tetragonal Cu₂Al [#139] by LAK => unit cell volume (Z = 2) 76.74 Å³
rhombohedral MgTiN₂ [#166] by PET-OMat-S (machine-learned potential) => unit cell volume (hexagonal axes, Z = 3) 119.6 Å³
monoclinic Sr₂PuNbO₆ [#12] by r²SCAN => unit-cell volume (20 atoms) 293.8 Å³
Cu3Sn2 [C2/m] by r²SCAN => volume of the conventional unit cell 169.4 Å³, number of formula units Z 2
hexagonal AuAg₂In [#187] by GGA-PBE => cell volume (Z = 1) 78.10 Å³
tetragonal RbCaSb [#129] by r2SCAN+rVV10 => unit cell volume 241.7 Å³, number of atoms in the cell 6, volume per atom 40.29 Å³
Ge4Se3S [Pm] by rVV10 => conventional cell volume 194.4 Å³, number of formula units Z 1
orthorhombic SrLuCuS₃ [#63] by PET-OMAD-S (machine-learned potential) => cell volume 489.4 Å³, number of formula units Z 4
orthorhombic zirconium orthogermanate [#65] by LDA => volume of the unit cell 130.8 Å³, number of atoms in the cell 12
cubic In₄AsP₃ [#215] by LDA => unit cell volume 204.5 Å³, number of formula units Z 1
Sc2Ge2Te5 [P-3m1] by LDA => volume of the unit cell 244.2 Å³, number of formula units Z 1
orthorhombic Mo₂PtNi [#25] by EAM (force field) => unit cell volume (4 atoms) 59.38 Å³, volume per atom 14.84 Å³
CdO [P42/mnm] by PET-OMat-S (machine-learned potential) => volume of the conventional unit cell 143.0 Å³, number of atoms in the cell 8
tetragonal MgMoNi₆ [#123] by r²SCAN => unit cell volume (8 atoms) 92.80 Å³
Ni9Al3C [P4/mmm] by MACE-MPA-0 (machine-learned potential) => volume of the unit cell 144.0 Å³, number of atoms in the cell 13
InCuHfS3 [P21/m] by r²SCAN => cell volume (12 atoms) 262.8 Å³
cubic cobalt monophosphide [#225] by GGA-PBEsol => unit cell volume 95.70 Å³, number of formula units Z 4, volume per atom 11.96 Å³
orthorhombic ReMo₃S₈ [#44] by PBE+D3(BJ) => volume of the conventional unit cell 412.2 Å³, number of formula units Z 2
H2As2ZrO6 [P-3] by HSE06+D3 => unit-cell volume (Z = 1) 147.7 Å³
orthorhombic MoRh₂ [#63] by MACE-MPA-0 (machine-learned potential) => unit cell volume (Z = 4) 174.3 Å³
tetragonal MnGaTaO₆ [#102] by r2SCAN+U => volume of the conventional unit cell (Z = 2) 185.6 Å³, volume per atom 10.31 Å³
K4AgZn3F12 [Im-3m] by r²SCAN => unit cell volume 562.0 Å³, number of formula units Z 2
calcite-type gallium orthoborate by r²SCAN => unit-cell volume (hexagonal axes, Z = 6) 257.1 Å³, volume per atom 8.570 Å³
rhombohedral Zr₂IrCo₃ [#166] by GGA-PBEsol => cell volume (hexagonal axes) 251.9 Å³, number of formula units Z 3
BaZr3O6 [R32] by LDA => conventional cell volume (hexagonal axes, Z = 3) 397.7 Å³, volume per atom 13.26 Å³
hexagonal gallium mononitride [#187] by PBE+D3(BJ) => unit cell volume (2 atoms) 20.36 Å³, volume per atom 10.18 Å³
Fe2NiAl2B2 [Cmmm] by GGA-PBEsol => cell volume (14 atoms) 135.6 Å³
Sm4Pt7Al6 [Im-3m] by GGA-PBE => unit cell volume (Z = 2) 641.9 Å³, volume per atom 18.88 Å³
cubic SrF2 [Fm-3m] by r²SCAN => unit cell volume 194.2 Å³, number of formula units Z 4, volume per atom 16.18 Å³
CsH [R3m] by r²SCAN => volume of the unit cell (hexagonal axes, Z = 6) 384.3 Å³, volume per atom 32.03 Å³
SnI2Cl6 [Imm2] by rev-vdW-DF2 => conventional cell volume (18 atoms) 689.4 Å³
Hf3Si [Cmcm] by BEEF-vdW => cell volume V 310.5 Å³, number of formula units Z 4, volume per atom 19.41 Å³